{"compound": "hexagonal Sr4Al5", "space_group": "P6_3/mmc", "method": "r2SCAN meta-GGA", "mean Bader charge (Sr) [e]": 1.18, "mean Bader charge (Al) [e]": -0.94}
{"compound": "monoclinic VFe5Ni6", "space_group": "C2/m", "method": "r2SCAN meta-GGA", "mean Bader charge (V) [e]": 1.03, "mean Bader charge (Fe) [e]": 0.27, "mean Bader charge (Ni) [e]": -0.40}
{"compound": "BaYS2F", "space_group": "P4/mmm", "method": "r²SCAN+rVV10", "mean Bader charge (Ba) [e]": 1.55, "mean Bader charge (Y) [e]": 2.14, "mean Bader charge (S) [e]": -1.42, "mean Bader charge (F) [e]": -0.84}
{"compound": "orthorhombic Sc4Sb3As", "space_group": "Cmmm", "method": "r2SCAN meta-GGA", "mean Bader charge (Sc) [e]": 1.61, "mean Bader charge (Sb) [e]": -1.56, "mean Bader charge (As) [e]": -1.74}
{"compound": "Y2Pt3Ge", "space_group": "R-3m", "method": "r2SCAN meta-GGA", "mean Bader charge (Y) [e]": 1.72, "mean Bader charge (Pt) [e]": -1.15, "mean Bader charge (Ge) [e]": 0.02}
{"compound": "TaRhPt", "space_group": "Imm2", "method": "r2SCAN meta-GGA", "mean Bader charge (Ta) [e]": 1.50, "mean Bader charge (Rh) [e]": -0.58, "mean Bader charge (Pt) [e]": -0.91}
{"compound": "hexagonal Mn4CoGaN2", "space_group": "P-6m2", "method": "r2SCAN meta-GGA", "mean Bader charge (Mn) [e]": 0.95, "mean Bader charge (Co) [e]": -0.38, "mean Bader charge (Ga) [e]": -0.37, "mean Bader charge (N) [e]": -1.52}
{"compound": "orthorhombic ScIn2", "space_group": "Pnma", "method": "r2SCAN meta-GGA", "mean Bader charge (Sc) [e]": 1.37, "mean Bader charge (In) [e]": -0.68}